DFT results

- C₃₀H₂₈CuN₈O₆S₂ (space group P1̄, triclinic): r2SCAN+rVV10 elastic tensor component C45 1.6 GPa, elastic tensor component C46 0.0 GPa, elastic tensor component C56 -0.7 GPa
- lithium nickel fluorosulfate (LiNi(SO₄)F) (space group P1̄, triclinic): r2SCAN+U elastic tensor component C11 151 GPa, elastic tensor component C12 54.0 GPa, elastic tensor component C13 41.7 GPa, elastic tensor component C22 136 GPa, elastic tensor component C23 50.3 GPa, elastic tensor component C33 105 GPa
- F₆InSn (space group Fm3̄m, cubic): r2SCAN meta-GGA elastic tensor component C11 220 GPa, elastic tensor component C12 20.5 GPa, elastic tensor component C44 11.6 GPa
- C₂₄H₂₂N₄O₆ (space group P1̄, triclinic): r2SCAN+rVV10 elastic tensor component C45 4.8 GPa, elastic tensor component C46 2.8 GPa, elastic tensor component C56 0.8 GPa
- AgCu₂Se₄Sn (space group I4̄2m, tetragonal): r2SCAN meta-GGA elastic tensor component C11 74.8 GPa, elastic tensor component C12 55.4 GPa, elastic tensor component C13 55.0 GPa, elastic tensor component C33 76.8 GPa, elastic tensor component C44 22.8 GPa, elastic tensor component C66 26.9 GPa
- AuGaTi (space group P6₃/mmc, hexagonal): r2SCAN meta-GGA elastic tensor component C11 238 GPa, elastic tensor component C12 126 GPa, elastic tensor component C13 78.6 GPa, elastic tensor component C33 182 GPa, elastic tensor component C44 49.7 GPa
- Ag₄Au₅Ga (space group P1̄, triclinic): r2SCAN meta-GGA elastic tensor component C11 160 GPa, elastic tensor component C12 99.7 GPa, elastic tensor component C13 108 GPa, elastic tensor component C22 168 GPa, elastic tensor component C23 110 GPa, elastic tensor component C33 154 GPa
- CrGaO₄Zn (space group Imma, orthorhombic): r2SCAN+U elastic tensor component C44 106 GPa, elastic tensor component C55 110 GPa, elastic tensor component C66 58.3 GPa
- Ge₄N₃Sc₁₀ (space group I4/mmm, tetragonal): r2SCAN meta-GGA elastic tensor component C11 243 GPa, elastic tensor component C12 47.2 GPa, elastic tensor component C13 53.7 GPa, elastic tensor component C33 222 GPa, elastic tensor component C44 59.8 GPa, elastic tensor component C66 74.2 GPa
- Cr₃Ir₄W (space group I4/mmm, tetragonal): r2SCAN meta-GGA elastic tensor component C11 354 GPa, elastic tensor component C12 149 GPa, elastic tensor component C13 189 GPa, elastic tensor component C33 411 GPa, elastic tensor component C44 195 GPa, elastic tensor component C66 198 GPa
- CLa₆N₃O₂ (space group C2/m, monoclinic): r2SCAN meta-GGA elastic tensor component C46 5.5 GPa
- SrPd6Sn4 (space group P-6m2): r2SCAN meta-GGA elastic tensor component C11 148 GPa, elastic tensor component C12 111 GPa, elastic tensor component C13 92.3 GPa, elastic tensor component C33 140 GPa, elastic tensor component C44 28.5 GPa
- ordered W₀.₅Mo₀.₅Ni₃ (space group Pmm2, orthorhombic): r2SCAN meta-GGA elastic tensor component C11 460 GPa, elastic tensor component C12 148 GPa, elastic tensor component C13 166 GPa, elastic tensor component C22 461 GPa, elastic tensor component C23 195 GPa, elastic tensor component C33 440 GPa
- Ir₃V (space group Pm3̄m, cubic): r2SCAN meta-GGA elastic tensor component C11 582 GPa, elastic tensor component C12 233 GPa, elastic tensor component C44 285 GPa
- Cu(C₄H₄N₂)(SCN) (space group P2₁, monoclinic): r2SCAN+rVV10 elastic tensor component C44 10.7 GPa, elastic tensor component C55 7.5 GPa, elastic tensor component C66 5.5 GPa, elastic tensor component C15 -1.5 GPa, elastic tensor component C25 0.7 GPa, elastic tensor component C35 -8.0 GPa
- Mg2NiSi2 (space group C2/m): r2SCAN meta-GGA elastic tensor component C11 159 GPa, elastic tensor component C12 45.4 GPa, elastic tensor component C13 83.2 GPa, elastic tensor component C22 191 GPa, elastic tensor component C23 55.6 GPa, elastic tensor component C33 148 GPa
- ordered Cs₀.₅Li₀.₅GdO₂ (space group Cmcm, orthorhombic): r2SCAN meta-GGA elastic tensor component C44 42.6 GPa, elastic tensor component C55 60.8 GPa, elastic tensor component C66 30.2 GPa
- N₄PtSr₈ (space group R3̄m, rhombohedral): r2SCAN+rVV10 elastic tensor component C11 78.7 GPa, elastic tensor component C12 24.9 GPa, elastic tensor component C13 16.3 GPa, elastic tensor component C33 64.8 GPa, elastic tensor component C44 12.5 GPa, elastic tensor component C14 -3.3 GPa
- CrPS₃Se (space group C2/m, monoclinic): r2SCAN+rVV10 elastic tensor component C46 0.3 GPa
- GaIrMnTa (space group F4̄3m, cubic): r2SCAN meta-GGA elastic tensor component C11 398 GPa, elastic tensor component C12 184 GPa, elastic tensor component C44 140 GPa
- Cs₃NbS₂Te₂ (space group Fmm2, orthorhombic): r2SCAN+rVV10 elastic tensor component C44 1.0 GPa, elastic tensor component C55 8.6 GPa, elastic tensor component C66 11.6 GPa
- IrNi₂Si (space group Fmmm, orthorhombic): r2SCAN meta-GGA elastic tensor component C11 374 GPa, elastic tensor component C12 201 GPa, elastic tensor component C13 187 GPa, elastic tensor component C22 386 GPa, elastic tensor component C23 201 GPa, elastic tensor component C33 366 GPa
- Al₂B₂₈Mg (space group P1, triclinic): r2SCAN meta-GGA elastic tensor component C44 216 GPa, elastic tensor component C55 206 GPa, elastic tensor component C66 188 GPa, elastic tensor component C14 32.0 GPa, elastic tensor component C15 29.7 GPa, elastic tensor component C16 -7.7 GPa
- Sb₂Sc₅Sn₂ (space group Cmce, orthorhombic): r2SCAN meta-GGA elastic tensor component C44 33.5 GPa, elastic tensor component C55 45.1 GPa, elastic tensor component C66 26.1 GPa
- Fe₂O₁₂S₄Sr (space group P2/m, monoclinic): r2SCAN+U elastic tensor component C44 29.9 GPa, elastic tensor component C55 36.0 GPa, elastic tensor component C66 27.8 GPa, elastic tensor component C15 -17.8 GPa, elastic tensor component C25 0.8 GPa, elastic tensor component C35 13.4 GPa
- Sc6Ge2AsS3 (space group C2/m): r2SCAN meta-GGA elastic tensor component C46 -10.1 GPa
- LaIr6Ge4 (space group P-6m2): r2SCAN meta-GGA elastic tensor component C11 365 GPa, elastic tensor component C12 162 GPa, elastic tensor component C13 162 GPa, elastic tensor component C33 338 GPa, elastic tensor component C44 94.7 GPa
- Al₇Au₃Ca (space group R3̄c, rhombohedral): r2SCAN meta-GGA elastic tensor component C11 150 GPa, elastic tensor component C12 76.2 GPa, elastic tensor component C13 63.3 GPa, elastic tensor component C33 210 GPa, elastic tensor component C44 56.6 GPa, elastic tensor component C14 -5.2 GPa
- Ge₂IrNb₂Rh (space group Pm, monoclinic): r2SCAN meta-GGA elastic tensor component C11 315 GPa, elastic tensor component C12 144 GPa, elastic tensor component C13 132 GPa, elastic tensor component C22 315 GPa, elastic tensor component C23 131 GPa, elastic tensor component C33 328 GPa
- B₄Co₂W (space group Immm, orthorhombic): r2SCAN meta-GGA elastic tensor component C11 605 GPa, elastic tensor component C12 199 GPa, elastic tensor component C13 188 GPa, elastic tensor component C22 578 GPa, elastic tensor component C23 186 GPa, elastic tensor component C33 669 GPa
- C₁₅H₁₀BF₂NO (space group P1̄, triclinic): r2SCAN+rVV10 elastic tensor component C45 -1.3 GPa, elastic tensor component C46 -2.3 GPa, elastic tensor component C56 1.7 GPa
- PdC₁₀N₂H₁₀I₂ (space group C2/m, monoclinic): r2SCAN+rVV10 elastic tensor component C44 3.6 GPa, elastic tensor component C55 5.0 GPa, elastic tensor component C66 6.7 GPa, elastic tensor component C15 3.8 GPa, elastic tensor component C25 -8.3 GPa, elastic tensor component C35 1.7 GPa